When FePd$_8$Pt$_2$ (C2/m) is calculated with r2SCAN meta-GGA, the plasma frequency is 4.58 eV, the √⟨v_F²⟩ is 3.53 ×10⁵ m/s, the product of resistivity and mean free path is 10.8 ×10⁻¹⁶ Ω m², the smallest principal plasma frequency is 4.38 eV, the maximum plasma frequency is 4.81 eV and the figure of merit ρλ along the optimal transport axis is 9.51 ×10⁻¹⁶ Ω m².
When HgCd2BeTe4 (I-42m) is calculated with G0W0 from r2SCAN (with r2SCAN's spin-orbit coupling added), the calculated G0W0+SOC direct band gap is 1.48 eV and the calculated ΔE$_g$ (direct minus fundamental, SOC-corrected G0W0) is 0.00 eV.
We ran r2SCAN meta-GGA on monazite NdO$_4$P (remark: 4f levels left out) and found that its ΔE$_{hull}$ is 0.0 meV per atom and its density is 5.39 g/cm^3. In the lab, NdO4P (P21/c) shows a density of 5.43 g/cm³ (monazite, natural mineral, calculated from cell).
When Fe3Ni6Zn (P21/m) is calculated with r2SCAN meta-GGA, the shear elastic modulus is 84 GPa and the Young's modulus E is 220 GPa.
When HgS$_2$Se$_2$Zn$_3$ (Pm) (+1% [100] uniaxial strain) is calculated with MACE-MPA-0 (machine-learned potential), the lowest optical-branch frequency at the BZ center (negative for an imaginary mode) is 31.63 cm⁻¹.
We ran DFT (PBEsol) on AtCoO$_6$Ra (P312) and found that its Debye temperature from elastic constants is 311.2 K.
We ran r2SCAN meta-GGA on ZrCu$_5$ on AlP (001) and found that its interfacial energy is 0.71 J m-2.
When farringtonite Mg3(PO4)2 (P21/c) is calculated with HSE06 hybrid DFT, the calculated minimum direct band gap is 7.16 eV and the calculated fundamental gap including spin–orbit effects is 7.13 eV.
We ran r2SCAN meta-GGA on CoPd$_6$Zn (P4/mmm) and found that its electronic density of states at the Fermi level N(E$_F$) is 0.97 per eV per atom.
We ran r2SCAN+rVV10 on AgInSbSe$_4$ (Imma) and found that its root mean square displacement (RMSD) of Sb along the crystallographic a axis at 298 K is 0.127 Å, its rms displacement of Sb along the b axis at 298 K is 0.143 Å, its rms thermal displacement of Sb atoms parallel to c at 298 K is 0.131 Å, its root mean square displacement (RMSD) of Se along the crystallographic a axis at 298 K is 0.142 Å, its rms displacement of Se along the b axis at 298 K is 0.131 Å and its rms thermal displacement of Se atoms parallel to c at 298 K is 0.134 Å.
When Al$_5$InSb$_6$ (P3m1) (at the lattice parameters of InGa$_5$Sb$_6$) is calculated with r2SCAN meta-GGA, the lowest optical-branch frequency at the BZ center (negative for an imaginary mode) is 28.75 cm⁻¹.
When HfRb$_4$S$_4$ (I$\bar{4}$2m) is calculated with HSE06 hybrid DFT, the calculated direct band gap is 3.409 eV.
When Sc2Pd5Ag (Pbam) is calculated with r2SCAN meta-GGA, the ratio of absorption cross-section to particle volume for a small sphere suspended in water at wavelengths of 400 to 700 nm is 8.7 μm²/μm³ and the ratio of absorption cross-section to particle volume for a small sphere suspended in water at wavelengths of 700 to 1350 nm is 2.0 μm²/μm³.
We ran r2SCAN meta-GGA on AsSc$_2$Te (P6$_3$/mmc) and found that its rms thermal displacement of Sc atoms parallel to c at 298 K is 0.078 Å, its u$_{rms}$,⊥c(Sc, 298 K) is 0.084 Å, its rms thermal displacement of As atoms parallel to c at 298 K is 0.080 Å, its u$_{rms}$,⊥c(As, 298 K) is 0.072 Å, its rms thermal displacement of Te atoms parallel to c at 298 K is 0.074 Å and its u$_{rms}$,⊥c(Te, 298 K) is 0.077 Å.
We ran r2SCAN+rVV10 on AgLaSe$_4$Sn$_2$ (P2/m) and found that its electron band mass is 0.37 m_e.
We ran r2SCAN+rVV10 on Bi$_2$Zr$_3$ (Pnma) and found that its Bader volume averaged over Zr sites is 19.1 Å^3 and its Bader volume averaged over Bi sites is 33.3 Å^3.
We ran r2SCAN meta-GGA on Au$_6$CaSr$_2$ (P6/mmm) and found that its shear elastic modulus is 17.4 GPa, its Young's modulus E is 47.7 GPa, its Poisson's ratio is 0.37, its density is 10.5 g/cm^3, its bulk modulus of elasticity is 51.7 GPa and its universal anisotropy is 1.3.
We ran r2SCAN meta-GGA on Ga$_8$InMg$_3$ (P3m1) and found that its interband ε$_2$ at 3 eV is 7.8 and its interband ε$_2$ at 5 eV is 1.6.
When zinc-blende CdTe (F-43m) (+1.6% uniaxial strain along [110]) is calculated with r2SCAN meta-GGA, the total energy per atom referenced to zero strain is 1.088 meV per atom and the tension-positive uniaxial stress is 0.618 GPa.
We ran r2SCAN+rVV10 on the (012) surface of CuNb2Br2F12 (P-1) (remark: perhaps lowered by a distortion) and found that its surface formation energy is 0.18 J m-2.
When CrO$_6$PbRe (P312) is calculated with r2SCAN+U, the m$_n$* parallel to the (001) plane is 3.8 m_e and the electron effective mass along c is 0.95 m_e.
We ran r2SCAN meta-GGA on Ga$_2$La$_5$Si (I4/mcm) and found that its Bader volume averaged over La sites is 27.4 Å^3, its Bader volume averaged over Ga sites is 30.4 Å^3 and its Bader volume averaged over Si sites is 35.9 Å^3.
When RuScZr (C2/m) is calculated with r2SCAN meta-GGA, the real part of the relative permittivity at 633 nm is 1.0 and the optical dielectric constant (imaginary part, 633 nm) is 20.
We ran r2SCAN+U on MnFe3(PO4)4 (Pm) and found that its ΔE$_{hull}$ is 7 meV per atom and its density is 3.64 g/cm^3.